Cs2PCl6 (Fm-3m) | r2SCAN+rVV10 | magnetic moment per formula unit 0.00 μB
Ba2CoOsO6 (Fm-3m) | LDA (remark: another spin order may be lower) | magnetic moment per formula unit 3.89 μB
monoclinic Fr₅IrO₆ (C2/m, No. 12) | r2SCAN | M_tot per f.u. 2.00 μB
orthorhombic Mg₄TiIn (Amm2, No. 38) | AM05 (remark: another spin order may be lower) | net moment 1.41 μB/formula unit
YFeScCrN4 (Cmc21) | r2SCAN | magnetic moment per formula unit 0.00 μB
orthorhombic La₂YIr₃Sn₃ (Amm2, No. 38) | PBE | M_tot 0.00 μB per formula unit
rhombohedral ThHf₂Fe₉ (R3̄m, No. 166) | r2SCAN | magnetic moment 18.35 μB/formula unit
NpCu4Al8 (I4/mmm) | r2SCAN | net magnetic moment 0.00 μB per formula unit
monoclinic C₄H₁₂CuN₂O₆ (C2/c, No. 15) | HSEsol (remark: other calculations of this phase find no net moment) | magnetic moment 1.0 μB per formula unit
tetragonal Ta₄Cr₃Mn (P4/mmm, No. 123) | r2SCAN | total magnetic moment 0.00 μB per formula unit
orthorhombic YAlSe₃ (Cmcm, No. 63) | r2SCAN+rVV10 | magnetic moment 0.00 μB per formula unit
cubic EuHg (Pm3̄m, No. 221) | HSE06 (remark: other calculations of this phase find no net moment) | magnetic moment per formula unit 7.09 μB
tetragonal La₂VAlO₆ (P4/mmm, No. 123) | LAK (remark: another spin order may be lower) | M_tot 2.0 μB per formula unit
trigonal GeSi₂Se₆ (P3̄1m, No. 162) | r2SCAN+rVV10 | net magnetic moment 0.00 μB/formula unit
TbNi4Pb (F-43m) | r2SCAN (remark: 4f moments left out) | magnetic moment 0.00 μB per formula unit
rhombohedral IrCo₂PdGa₄ (R3̄m, No. 166) | HSE12s (remark: another spin order may be lower) | magnetic moment 3.31 μB/formula unit
trigonal WV₃Se₂Te₆ (P3m1, No. 156) | revPBE (remark: another spin order may be lower) | M_tot per f.u. 2.90 μB
monoclinic Na₂Zn₂Se₃ (C2/c, No. 15) | HSE06 | M_tot 0.00 μB per formula unit
Ag3BiS3 (P2/c) | r2SCAN+rVV10 | magnetic moment per formula unit 0.00 μB
rhombohedral CuBO₂ (R3̄m, No. 166) | HSE06 | magnetic moment 0.00 μB per formula unit
rhombohedral Y₃TiO₆ (R3̄, No. 148) | r2SCAN+U (remark: the magnetic order is undecided) | net moment per formula unit 1.0 μB
TaTe2Cl2 (P-1) | r2SCAN+rVV10 | magnetic moment per formula unit 0.00 μB
trigonal KBa₈Cu₈P₈ (P3̄m1, No. 164) | r2SCAN+rVV10 | net magnetic moment 0.00 μB/formula unit
RbErO2 (R-3m) | r2SCAN (remark: other calculations of this phase find no net moment) | total spin moment 3.0 μB/formula unit